DFT results

Formula & Space group & Method & Result \\
\hline
FeNiTe2 & P-3m1 & MACE-MPA-0 (machine-learned potential) & conventional cell volume (Z = 1) 74.73 Å³; volume per atom 18.68 Å³ \\
Ga5ZnZr2 & Cmmm & DFT-PBEsol & conventional cell volume (Z = 2) 269.4 Å³; volume per atom 16.84 Å³ \\
Ge4MoZr & Cmmm & SevenNet-0 (machine-learned potential) & conventional cell volume (12 atoms) 203.1 Å³ \\
In2O6PbZr & R32 & SevenNet-l3i5+D3(BJ) (machine-learned potential) & conventional cell volume (hexagonal axes) 409.3 Å³; number of atoms in the cell 30; volume per atom 13.64 Å³ \\